First-principles data

sodium hexafluoroantimonate(V) (NaSbF₆) in No. 225 | BLYP (remark: doubtful) | hole effective mass (harmonic mean over directions) 4.743 m_e
Sn2SSe3 in P21/m | r2SCAN+D3(BJ) (remark: doubtful) | hole effective mass (harmonic mean over directions) 0.685 m_e